| Crystal | Space group | Method | Result |
|---|---|---|---|
| As | R-3m | r²SCAN+rVV10 | volume of the conventional unit cell (hexagonal axes, 12 atoms) 287.0 Å³ |
| FeSrSiO2 | P4/mmm | PET-OMat-S (machine-learned potential) | volume of the conventional unit cell 80.24 Å³; number of formula units Z 1 |
| GaIn3Pt4Nb4 | Pmm2 | r²SCAN+rVV10 | volume of the conventional unit cell 205.2 Å³; number of atoms in the cell 12 |
| AgCu5F12 | P-1 | r²SCAN+U | volume of the conventional unit cell (18 atoms) 215.8 Å³ |
| Al2Ga2N3P | Pmm2 | MS2 | volume of the conventional unit cell 101.6 Å³; number of formula units Z 1 |
| LaSrSi2 | Cmcm | DFT-r2SCAN | volume of the conventional unit cell 437.4 Å³; number of formula units Z 4 |
| FeLi2F4 | Fdd2 | r²SCAN+U | volume of the conventional unit cell (56 atoms) 605.4 Å³ |
| MgScZr2N | P4/mmm | DFT-r2SCAN | volume of the conventional unit cell (5 atoms) 91.61 Å³ |
| Co8NiCu6 | P3m1 | DFT-r2SCAN | volume of the conventional unit cell (Z = 1) 165.6 Å³ |
| C3H5ClN2O | P21/c | r²SCAN+D3(BJ) | volume of the conventional unit cell (Z = 4) 491.3 Å³; volume per atom 10.24 Å³ |
| NiAs-type NbS | - | DFT-r2SCAN | volume of the conventional unit cell (4 atoms) 62.44 Å³; volume per atom 15.61 Å³ |
| Sn2CaSrO6 | Amm2 | rigid-ion Morse (force field) | volume of the conventional unit cell 255.0 Å³; number of atoms in the cell 20 |
| Au2Pb2BiSb | P-4m2 | DFT-PBEsol | volume of the conventional unit cell (6 atoms) 163.2 Å³; volume per atom 27.20 Å³ |
| hexagonal close-packed Lu | - | DFT-PBEsol | volume of the conventional unit cell (2 atoms) 54.59 Å³ |
| Sn2Pd2Mg | P-4m2 | DFT-PBEsol | volume of the conventional unit cell 115.9 Å³; number of atoms in the cell 5; volume per atom 23.17 Å³ |
| Cs8N22O2 | P42cm | DFT-r2SCAN | volume of the conventional unit cell 1382 Å³; number of atoms in the cell 64; volume per atom 21.60 Å³ |